Calculated properties

W12Si23Bi4As [I4/mmm, #139] | Meep, on r2SCAN | WGP extinction ratio at 365 nm 46.9 dB | wire-grid polarizer transmittance at 365 nm 60 %
Sr3Mg2CdZn3Sb6 [P2/m, #10] | Meep, on r2SCAN with the gap of HSE06 | WGP extinction ratio at 365 nm 54.9 dB | wire-grid polarizer transmittance at 365 nm 59 %
TaSiAs [P4/nmm, #129], gap: HSE06, wavelength: 365, period: 100, width: 30, height: 200 | Meep, on r2SCAN | WGP extinction ratio at 365 nm 61.5 dB | wire-grid polarizer transmittance at 365 nm 52 %
Mn4Co5Ga [R-3m], gap: HSE06, wavelength: 365, period: 100, width: 30, height: 150 | Meep, on r2SCAN | WGP extinction ratio at 365 nm 37.3 dB | wire-grid polarizer transmittance at 365 nm 66 %
YAgIn2 [I4/mmm, #139] | Meep, on r2SCAN | WGP extinction ratio at 365 nm 24.1 dB | wire-grid polarizer transmittance at 365 nm 67 %
HfZr2Ir3 [Cmcm, #63] | Meep, on r2SCAN | WGP extinction ratio at 365 nm 34.4 dB | wire-grid polarizer transmittance at 365 nm 64 %
Sr2OsTaO6 [C2/m, #12] | Meep, on r2SCAN | WGP extinction ratio at 365 nm 8.1 dB | wire-grid polarizer transmittance at 365 nm 60 %